{"compound": "orthorhombic Ti₃GeO₈(101)", "space_group": "#21", "method": "band alignment (HSE06, as a correction to r2SCAN)", "remark": "about 1.0 eV more on a face of like energy", "HSE06 CBO vs. GaAs [eV]": -0.41, "lower of the electron and hole barriers from GaAs (HSE06, most stable facet) [eV]": -0.41}